When B4N2PBi in #8 is calculated with PET-OMat-S (machine-learned potential), the volume of the conventional unit cell is 219.0 Å³ and the number of atoms in the cell is 16.
When TaScO4 in #4 is calculated with PET-MAD-S 1.6 (machine-learned potential), the volume of the conventional unit cell (12 atoms) is 130.7 Å³ and the volume per atom is 10.89 Å³.
We ran PBEsol on AgMg2O6Br in #146 and found that its volume of the conventional unit cell (hexagonal axes) is 336.6 Å³ and its number of atoms in the cell is 30.
When Zr8C4N3 in C2/m is calculated with r2SCAN, the volume of the conventional unit cell (Z = 2) is 404.4 Å³.
We ran BLYP on Lu3O4Br in P4/mmm and found that its volume of the conventional unit cell is 141.1 Å³ and its number of formula units Z is 1.
When Zn2P3N6 in #217 is calculated with r2SCAN, the volume of the conventional unit cell is 514.8 Å³ and the number of formula units Z is 4.
When Sn4Be8CrSi3P16 in #82 is calculated with r2SCAN, the volume of the conventional unit cell (Z = 2) is 1172 Å³ and the volume per atom is 18.31 Å³.
We ran PBEsol on BiPTa2O4Te4 in #8 and found that its volume of the conventional unit cell is 543.3 Å³ and its number of atoms in the cell is 24.
We ran PBEsol on Hf3N4 in R-3m and found that its volume of the conventional unit cell (hexagonal axes) is 247.5 Å³ and its number of atoms in the cell is 21.
We ran LDA on GaHg2CuTe3S in #8 and found that its volume of the conventional unit cell (Z = 2) is 440.5 Å³ and its volume per atom is 27.53 Å³.
When SnNiPdZr in #216 is calculated with PBEsol, the volume of the conventional unit cell (16 atoms) is 262.7 Å³.
When GeSi2S6 in #15 is calculated with r2SCAN, the volume of the conventional unit cell (36 atoms) is 825.1 Å³ and the volume per atom is 22.92 Å³.
We ran PBE on TiTaGeSi3 in C2 and found that its volume of the conventional unit cell (12 atoms) is 178.5 Å³.
When Hg3Cd3S3Te2Se in #157 is calculated with PBEsol, the volume of the conventional unit cell is 344.5 Å³, the number of formula units Z is 1 and the volume per atom is 28.71 Å³.
When InScTe3 in #36 is calculated with rev-vdW-DF2, the volume of the conventional unit cell is 656.2 Å³ and the number of formula units Z is 4.
We ran r2SCAN on VNbB2 in #38 and found that its volume of the conventional unit cell is 82.11 Å³ and its number of formula units Z is 2.